Calculated properties

| formula | space group | method | result |
|---|---|---|---|
| Rb₂Mn₃O₄ | C2/c | r2SCAN+U | largest spin magnetic moment in an atom-centered sphere 3.98 μ_B; energy by which the best altermagnetic configuration is favored over the best non-altermagnetic one -11 meV per magnetic atom |
| Sr₂LaUS₆ | P2₁/c | r2SCAN+rVV10 | largest spin magnetic moment in an atom-centered sphere 1.18 μ_B; energy by which the best altermagnetic configuration is favored over the best non-altermagnetic one -1.1 meV per magnetic atom |
| Na₂Cu₂(P₂O₇)F₂ | C2/c | r2SCAN+U | largest spin magnetic moment in an atom-centered sphere 0.76 μ_B; energy by which the best altermagnetic configuration is favored over the best non-altermagnetic one -0.4 meV per magnetic atom |
| MnAu₃Zn | P2₁/m | DFT-r2SCAN | largest spin magnetic moment in an atom-centered sphere 4.18 μ_B |
| Ca6MnN5 | P63/mcm | DFT-r2SCAN | largest spin magnetic moment in an atom-centered sphere 1.63 μ_B |
| MnCo₂InC | P4/mmm | DFT-r2SCAN | largest spin magnetic moment in an atom-centered sphere 2.64 μ_B |
| Sr₄CrMoO₈ | C2/m | r2SCAN+U | largest spin magnetic moment in an atom-centered sphere 2.30 μ_B |
| Rb₄KNp₃O₁₂ | I4/mmm | r2SCAN+U | largest spin magnetic moment in an atom-centered sphere 0.89 μ_B; mean spin-splitting energy over the uppermost 1 eV of the occupied bands 0.024 eV; average spin splitting in the lowest 1 eV of unoccupied states 0.018 eV; energy by which the best altermagnetic configuration is favored over the best non-altermagnetic one 0.0 meV per magnetic atom |
| CuMn₃Cr₂(PO₄)₆ | P1 | r2SCAN+U | largest spin magnetic moment in an atom-centered sphere 3.26 μ_B |
| BaAc3Fe4O12 | Amm2 | r2SCAN+U | largest spin magnetic moment in an atom-centered sphere 3.82 μ_B; energy by which the best altermagnetic configuration is favored over the best non-altermagnetic one -13 meV per magnetic atom |
| MnFe₂(PO₄)₂·2H₂O | P1̄ | r2SCAN+U | largest spin magnetic moment in an atom-centered sphere 4.25 μ_B |
| ScMn₅Ga₇ | Imm2 | DFT-r2SCAN | largest spin magnetic moment in an atom-centered sphere 3.52 μ_B |
| NaCmBr₄ | P1̄ | r2SCAN+rVV10 | largest spin magnetic moment in an atom-centered sphere 6.73 μ_B |
| Fe3(HPO4)4·4H2O | P21/c | r2SCAN+U | largest spin magnetic moment in an atom-centered sphere 4.03 μ_B; energy by which the best altermagnetic configuration is favored over the best non-altermagnetic one -2.0 meV per magnetic atom |
| K₄Os₂O₉ | C2 | DFT-r2SCAN | largest spin magnetic moment in an atom-centered sphere 0.35 μ_B; energy by which the best altermagnetic configuration is favored over the best non-altermagnetic one -1.4 meV per magnetic atom |
| Li₄Co₃Sn₃Sb₂O₁₆ | Cm | r2SCAN+U | largest spin magnetic moment in an atom-centered sphere 2.58 μ_B |
| Rb₄SrNp₃O₁₂ | Im3̄m | r2SCAN+U | largest spin magnetic moment in an atom-centered sphere 0.97 μ_B |
| Ag₂HfF₈ | P3̄m1 | DFT-r2SCAN | largest spin magnetic moment in an atom-centered sphere 0.40 μ_B |
| Fe₂Pd₆Sb | Fmmm | DFT-r2SCAN | largest spin magnetic moment in an atom-centered sphere 3.46 μ_B |
| RbPaSe₂ | R3̄m | r2SCAN+rVV10 | largest spin magnetic moment in an atom-centered sphere 1.36 μ_B |
| SrCoZnGe₂ | I4̄m2 | DFT-r2SCAN | largest spin magnetic moment in an atom-centered sphere 1.73 μ_B |
| Mg2In3CrS8 | R-3m | DFT-r2SCAN | largest spin magnetic moment in an atom-centered sphere 2.82 μ_B |
| WMn₂Pt₉ | P4/mmm | DFT-r2SCAN | largest spin magnetic moment in an atom-centered sphere 4.17 μ_B |
| Cu2AuF6 | C2/c | r2SCAN+U | largest spin magnetic moment in an atom-centered sphere 0.75 μ_B; energy by which the best altermagnetic configuration is favored over the best non-altermagnetic one -26 meV per magnetic atom |
| Ba₃MgRu₂O₉ | P3̄m1 | DFT-r2SCAN | largest spin magnetic moment in an atom-centered sphere 1.39 μ_B |
| NaMnGeF₅ | C2/c | r2SCAN+U | largest spin magnetic moment in an atom-centered sphere 4.29 μ_B; mean spin-splitting energy over the uppermost 1 eV of the occupied bands 0.044 eV; average spin splitting in the lowest 1 eV of unoccupied states 0.027 eV; energy by which the best altermagnetic configuration is favored over the best non-altermagnetic one 0.0 meV per magnetic atom |
| CaLa₃Fe₄O₁₂ | Pm | r2SCAN+U | largest spin magnetic moment in an atom-centered sphere 3.81 μ_B; energy by which the best altermagnetic configuration is favored over the best non-altermagnetic one -28 meV per magnetic atom |
| Ni₅P₆TeO₂₄ | R3 | r2SCAN+U | largest spin magnetic moment in an atom-centered sphere 1.79 μ_B |
| LaMnGa3 | Pm-3m | DFT-r2SCAN | largest spin magnetic moment in an atom-centered sphere 2.35 μ_B |
| Eu₃RuO₇ | Cmcm | DFT-r2SCAN | largest spin magnetic moment in an atom-centered sphere 6.01 μ_B; energy by which the best altermagnetic configuration is favored over the best non-altermagnetic one -7.0 meV per magnetic atom |
| HfCo₃Ga₂ | Cmmm | DFT-r2SCAN | largest spin magnetic moment in an atom-centered sphere 1.08 μ_B |
| CoGaAlO4 | P41 | r2SCAN+U | largest spin magnetic moment in an atom-centered sphere 2.58 μ_B; energy by which the best altermagnetic configuration is favored over the best non-altermagnetic one -6.3 meV per magnetic atom |